{"compound": "monolayer PtSe2 stacked on monolayer HfNCl", "method": "r2SCAN+rVV10 with HSE06 band edges", "remark": "this method failed a lab check: barrier for holes", "valence band offset ΔEv (positive if lower in PtSe2) [eV]": -1.63}
{"compound": "chalcopyrite AgAlS2", "space_group": "I-42d", "system": "Sc substituting for Ag, 1 in 8", "method": "mBEEF", "remark": "doubtful: it includes the strain energy of another functional's geometry", "energy of substitution [eV]": 0.05}
{"compound": "Gd3WO6(BO3)", "space_group": "#173", "method": "r2SCAN", "magnetization [T]": 0.48}
{"compound": "Li2TiS3", "space_group": "#12", "method": "r2SCAN shifted to the HSE06 gap", "RI (long-wavelength limit)": 2.94, "high-frequency dielectric constant": 8.64, "real part of the complex refractive index at 589 nm": 4.43, "double refraction at long wavelengths": 0.325, "birefringence value (Δn) at λ = 589 nm": 1.300, "photon energy hν at the 1 per micron onset of direct absorption [eV]": 1.97}
{"compound": "C8H7N5O2", "space_group": "#2", "method": "r2SCAN+rVV10", "K0 [GPa]": 12}
{"compound": "C4H12F4O2Se2Sn2", "space_group": "P-1", "method": "r2SCAN+D3(BJ)", "hole eff. mass (directional harmonic avg.) [m₀]": 2.291}
{"compound": "BaSrZn4", "space_group": "#71", "method": "r2SCAN", "volume-specific absorption cross-section σ_abs/V of a small sphere in H₂O (400–700 nm) [μm²/μm³]": 40, "volume-specific absorption cross-section σ_abs/V of a small sphere in H₂O (700–1350 nm) [μm²/μm³]": 5.5}
{"compound": "B8P2As2Bi3Sb", "space_group": "#6", "method": "r2SCAN", "remark": "doubtful", "average electron effective mass [m₀]": 0.32}
{"compound": "SrLa2SnN", "space_group": "#123", "method": "r2SCAN+rVV10", "average interband contribution to Im(ε) in the 800–2500 nm range": 11}
{"compound": "tetragonal Heusler Rh2FeSn", "method": "r2SCAN", "N(EF) including spin-orbit coupling [per eV per atom]": 0.27}
{"compound": "Rb2Pb2S3", "space_group": "#15", "method": "r2SCAN+rVV10", "first-neighbor distance r(Pb–S) [Å]": 2.63, "first-neighbor distance r(Rb–S) [Å]": 3.23}
{"compound": "MgCd4O5", "space_group": "I-4", "method": "r2SCAN", "Fröhlich coupling constant αh": 2.1, "Frohlich parameter (electron)": 0.56}
{"compound": "LaSnBr5", "space_group": "#11", "method": "r2SCAN+rVV10", "average volume per atom [Å3/atom]": 33.1}
{"compound": "DyBi2O4I", "space_group": "#123", "system": "antisite O on the I sublattice", "method": "r2SCAN with HSE06 band edges", "remark": "4f levels left out", "(+/-) level relative to the valence band maximum [eV]": 0.82, "(+/-) level's depth below the conduction band minimum [eV]": 1.35}
{"compound": "KMnP", "space_group": "#129", "system": "at a temperature of 600 K", "method": "r2SCAN", "percentage ratio of third-order to harmonic forces under classical thermal sampling": 29, "100 × τ_4ph⁻¹/τ_total⁻¹ for heat-carrying modes": 12, "percentage of κ_lat carried by phonon coherences": 4}
{"compound": "Sr2LaAl2Sb4", "space_group": "#12", "method": "r2SCAN+rVV10", "number of electrons in occupied 5p states per Sb atom": 4.0, "barycentre of the filled part of the Sb 5p band referenced to the Fermi energy [eV]": -3.16}